| crystal | space group | system | method | result |
|---|---|---|---|---|
| Sn$_{0.756}$Ca$_{0.244}$Te | Fm$\bar{3}$m | statistically disordered mixed crystal | r²SCAN+rVV10 | formation energy -0.66 eV/atom |
| orthorhombic AlCo$_9$Ga$_2$ | Immm | - | PBEsol | density of states within about 0.4 eV of the Fermi level 1.188 states/eV per atom; spin polarisation near the Fermi level -63.62 %; shear modulus (Hill average) 67.40 GPa; Young's modulus (Hill average) 182.5 GPa; highest zone-centre vibration of the computed cell 361.6 cm⁻¹; largest spin moment on one atom 1.719 μB |
| rhombohedral C$_2$VW | R$\bar{3}$m | - | PBEsol+DMFT | largest lasting moment of a d shell in the paramagnet 0.200 μB; largest instantaneous moment of a d shell 1.764 μB; mass enhancement of the quasiparticles 1.160 |
| orthorhombic Ba$_3$CaSn$_2$ | Ibam | - | r2SCAN | rms displacement along one axis at 298 K (Ba) 0.150 Å; rms displacement along one axis at 298 K (Ca) 0.125 Å; rms displacement along one axis at 298 K (Sn) 0.129 Å |
| Ca3LaSb3 | P213 | - | r²SCAN+rVV10 shifted to the HSE06 gap | refractive index at long wavelengths 3.44; electronic permittivity 11.8; refractive index at 589 nm 4.41; onset of direct absorption at 1 per μm 1.30 eV; calculated onset above band gap 0.08 eV; onset of direct absorption at 10 per μm 1.74 eV |
| tetragonal AuGe$_3$Sr | I4mm | - | HISS+SOC | density of states within about 0.2 eV of the Fermi level 0.176 states/eV per atom |
| orthorhombic Cl$_3$CrTl | Pnma | - | r²SCAN+U+rVV10 shifted to the HSE06 gap | calculated onset above band gap 0.20 eV; onset of direct absorption at 10 per μm 4.08 eV; direct absorption at 589 nm 0.00 per μm; efficiency of an ideal solar cell 0.5 μm thick by direct absorption 4.2 % |
| Y3ScS6 | Ia-3 | - | r2SCAN | density 3.42 g/cm³; energy above competing phases 16 meV/atom; cohesive energy 5.75 eV/atom |
| monoclinic S$_3$SeSn$_2$ | Cm | - | r²SCAN+rVV10 | mean on site force constant (Sn) 174 N/m; mean on site force constant (Se) 121 N/m; mean on site force constant (S) 119 N/m |
| tetragonal Cu$_3$Ga$_3$Se$_8$Si | P$\bar{4}$ | interstitial H, in the growth regime where the defect forms most readily | r²SCAN with HSE06 band edges | formation energy with Fermi level in mid gap 1.78 eV |
| hexagonal N$_{16}$NaSi$_8$TiW$_3$ | P$\bar{6}$m2 | - | r²SCAN+rVV10 | mean surface energy of the equilibrium shape 0.92 J/m²; share of the equilibrium shape on its main form of face 76 %; flatness of the equilibrium shape 6.76; elongation of the equilibrium shape 1; sphericity of the equilibrium shape 0.55; formation energy of a 5 nm particle -1.054 eV per atom |
| trigonal Sc$_2$Te$_3$ | P$\bar{3}$1c | - | r²SCAN+rVV10 | highest phonon frequency 281 cm-1; mean phonon frequency 136 cm-1; Debye temperature of the mean phonon frequency 260 K; widest phonon gap 20 cm-1; zero point energy 25.2 meV/atom; isochoric specific heat at 298 K 0.253 J/(g K) |